MnCdSe2 (Cm, No. 8) / PET-OMat-S (machine-learned potential) / volume of the unit cell: 222.3 Å³ / number of atoms in the cell: 8
BaNiO3-type ZrBaSe3 / r²SCAN / unit cell volume (Z = 2): 289.8 Å³
V2CGe (R-3m) / HSE06 / unit-cell volume (hexagonal axes, Z = 3): 141.7 Å³
Bi2PN (P21, No. 4) / r²SCAN+rVV10 / conventional cell volume: 392.3 Å³ / number of formula units Z: 4
PtRhRuW (Pmmm, No. 47) / PBEsol / unit-cell volume (4 atoms): 56.90 Å³ / volume per atom: 14.22 Å³
WNa3O4Cl (P4/nmm, No. 129) / PBE / unit-cell volume (Z = 2): 312.7 Å³ / volume per atom: 17.37 Å³
Au3V (P4/nmm, No. 129) / r²SCAN / unit cell volume: 132.5 Å³ / number of atoms in the cell: 8 / volume per atom: 16.56 Å³
InAlN2 (P-6m2, No. 187) / PBE+D3(BJ) / unit cell volume: 69.55 Å³ / number of formula units Z: 1
NbO (Pm-3m, No. 221) / WC / conventional cell volume: 73.80 Å³ / number of atoms in the cell: 6
CuRb2Cs3SbAs (R3m, No. 160) / r²SCAN / cell volume V (hexagonal axes): 953.9 Å³ / number of atoms in the cell: 24
Fe3B4 (Immm, No. 71) / r²SCAN / unit-cell volume: 108.2 Å³ / number of atoms in the cell: 14
Ga2SeTe2 (Imm2, No. 44) / LDA / conventional cell volume: 282.1 Å³ / number of atoms in the cell: 10 / volume per atom: 28.21 Å³
SiO2 (P21/c, No. 14) / non-SCC DFTB (tight binding) / conventional cell volume: 1098 Å³ / number of atoms in the cell: 72
Ga3Rh4Ni (R-3m, No. 166) / r²SCAN / unit-cell volume (hexagonal axes): 317.8 Å³ / number of atoms in the cell: 24
SnAlNb6 (Pm-3, No. 200) / mBEEF / cell volume V: 140.8 Å³ / number of atoms in the cell: 8
Sr2NBr (R-3m) / HSE06 / cell volume V (hexagonal axes): 294.0 Å³ / number of formula units Z: 3
La2CSe (P63/mmc, No. 194) / HSE06 / volume of the unit cell: 198.8 Å³ / number of atoms in the cell: 8
cooperite (PtS) / PET-OMAD-S (machine-learned potential) / volume of the unit cell: 73.18 Å³ / number of atoms in the cell: 4 / volume per atom: 18.29 Å³
ZnMgO2 (P-4m2, No. 115) / PBEsol / cell volume: 94.75 Å³ / number of formula units Z: 2
BiTeCl (P63mc, No. 186) / r²SCAN+D4 / conventional cell volume: 200.9 Å³ / number of formula units Z: 2
ZrHf2Ca3Sb6 (Cm, No. 8) / PBEsol / unit cell volume (24 atoms): 657.1 Å³
ScGa2B3N6 (P3m1, No. 156) / PET-OMat-S (machine-learned potential) / cell volume V: 110.2 Å³ / number of formula units Z: 1
CuMoO4 (Cmcm) / HSE06 / conventional cell volume (Z = 4): 314.8 Å³ / volume per atom: 13.12 Å³
Rb4FrH5 (Immm, No. 71) / HSE06 / cell volume V: 578.0 Å³ / number of formula units Z: 2 / volume per atom: 28.90 Å³
Re3W3Zr2Y (P-3m1, No. 164) / r²SCAN / unit cell volume (18 atoms): 330.5 Å³
Zn2CaO3 (I-4m2, No. 119) / AM05 / unit-cell volume: 161.0 Å³ / number of atoms in the cell: 12
orthorhombic SnS (Pnma, No. 62) / rev-vdW-DF2 / conventional cell volume (Z = 4): 195.1 Å³
PbVCSn (Pmm2) / LDA / unit-cell volume (Z = 1): 82.25 Å³
Co4ZrY (F-43m, No. 216) / PBEsol / unit cell volume: 328.1 Å³ / number of atoms in the cell: 24
L12 Al3Sc / PBEsol / unit cell volume: 67.39 Å³ / number of atoms in the cell: 4 / volume per atom: 16.85 Å³
NbTaLi2O6 (C2, No. 5) / revPBE / unit-cell volume: 257.9 Å³ / number of atoms in the cell: 20
GeS (Cmcm, No. 63) / rev-vdW-DF2 / volume of the unit cell: 161.3 Å³ / number of atoms in the cell: 8